DFT results

According to r2SCAN with spin–orbit coupling, CdGa4Sb4Se (R3m) (remark: The undoped crystal's own electrons and holes change the coefficient by 10 μV/K or more up to 10¹⁸ per cm³ at 600 K and up to 10¹⁹ at 900 K, and the second set's often at heavier doping and lower temperature too. Those values, of which some even have their sign reversed, hang on the gap, and on giving electrons and holes the same relaxation time. r2SCAN usually makes a gap too narrow. HSE06 gives these bands a gap of 0.60 eV) has a undoped Seebeck coefficient with scattering by density of states (300 K) of -442 μV/K, a undoped Seebeck coefficient with scattering by density of states (600 K) of -221 μV/K and a undoped Seebeck coefficient with scattering by density of states (900 K) of -154 μV/K.

At the r2SCAN level, TiNbCP (P63mc) shows a bulk modulus of 216 GPa.

At the r2SCAN+rVV10 level, Gd3CI3 (P21/m) shows a bulk modulus of 36 GPa.

According to r2SCAN, TaRuRhIr (Pmmm) has an absorption of a small sphere in water (400 to 700 nm) of 6.7 μm²/μm³ and an absorption of a small sphere in water (700 to 1350 nm) of 4.5 μm²/μm³.

According to r2SCAN with spin–orbit coupling, n-type carriers in ZrCuSiP (P4/nmm) (remark: The undoped crystal's own electrons and holes change the coefficient by 10 μV/K or more up to 10²¹ per cm³ at 300 K, up to 10²¹ at 600 K and up to 10²¹ at 900 K, and the second set's often at heavier doping and lower temperature too. Those values hang on the overlap, and on giving electrons and holes the same relaxation time. r2SCAN can close a real gap. HSE06 gives these bands no gap) has a highest power factor over relaxation time (900 K) of 5.7 ×10¹⁰ W/(m K² s).

According to r2SCAN, the (310) surface of CaSO4 (I41/amd) has a surface energy of 0.49 J/m2.

At the PBEsol level, NaCuMnSe2 (Cm) ((001)-plane biaxial strain: +1.6%, cell clamped out of plane) shows a mean electron effective mass of 0.17 m_e.

At the r2SCAN level, the (10-11) face of Li2CaO2 (P-3m1) (remark: about 0.3 eV less on a face of like energy) shows a surface semilocal electron affinity of -0.98 eV and a surface semilocal ionisation energy of 4.32 eV.

At the r2SCAN+rVV10 level, YSbAs2 (Pm) shows a shear modulus of 35.8 GPa, a Young's modulus of 89.8 GPa, a Poisson ratio of 0.25, a density of 5.90 g/cm³, a hydrostatic bulk modulus of 60.6 GPa and a universal anisotropy index of 2.2.

At the r2SCAN level, RbK5F6 (C2/m) shows a hole mass (along [10−1]) of 6.3 m_e, a hole mass (along [101]) of 22 m_e and a hole mass (along b) of 23 m_e.

At the HSE06 level, Ba2Bi2O7 (C2/m) shows a theoretical smallest direct gap of 2.841 eV and a median energy of the optical transitions of 8.449 eV.

At the r2SCAN with HSE06 band edges level, the H interstitial (H_i) in TbHo3S6 (P21/m) (at the chemical potential limit most favorable to the defect) shows a formation energy with Fermi level in mid gap of 1.15 eV.

At the DD-r2SCANH level, YTi2TaO8 (I-4m2) shows a theoretical smallest direct gap of 5.014 eV.

At the r2SCAN level, NaLi2GaSb2 (Pmc21) shows a hole mass (along a) of 0.16 m_e, a hole mass (along c) of 2.3 m_e and a hole mass (along b) of 2.4 m_e.

According to HSE06, KTbO2 (R-3m) has a static dielectric constant of 14.2.

According to rev-vdW-DF2, chromium silicon tritelluride (CrSiTe3) (R-3) has a volume of 27.4 Å³/atom.

According to r2SCAN, neptunium-237 Mössbauer spectra of Tl2PbNpCl8 (P2/m) has an isomer shift against NpAl2 (Np) of -4 mm/s.

According to r2SCAN, Mo3Ge on an AlN(10-10) substrate has an interface energy of 2.19 J/m².

According to r2SCAN+rVV10, Ba2Zr3S8 (C2/m) (at T = 300 K) has a lattice thermal conductivity of 2.5 W/(m K), an isotopically pure lattice thermal conductivity of 2.5 W/(m K), a lattice thermal conductivity in 100 nm grains of 1.6 W/(m K), a lattice thermal diffusivity of 1.8 mm²/s, an isochoric heat capacity of 1.39 MJ/(m³ K) and a heat capacity weighted anharmonic linewidth percent of frequency of 2.8.

According to HSE06 with spin–orbit coupling, Hg2GeSiP4 (I-4) has a undoped conductivity over relaxation time (900 K) of 0.00071 ×10¹⁸ per Ω m s.

At the r2SCAN level, Fe5Pt (P4/mmm) shows a site moments (Pt) of 0.56 μB.

At the r2SCAN level, Fe3ZnSb12 (R-3) shows a states at the Fermi level per eV per atom of its element (Fe 3d) of 0.70, a states at the Fermi level per eV per atom of its element (Zn 3d) of 0.040, a states at the Fermi level per eV per atom of its element (Sb 5s) of 0.028 and a states at the Fermi level per eV per atom of its element (Sb 5p) of 0.26.

At the r2SCAN+rVV10 level, SrAg2(CO3)2 (P-3) shows a formation energy of -1.52 eV/atom.

At the DD-r2SCANH with spin-orbit coupling level, CsRbGa2TaO5(AsO4) (P212121) shows a theoretical band gap of 7.24 eV.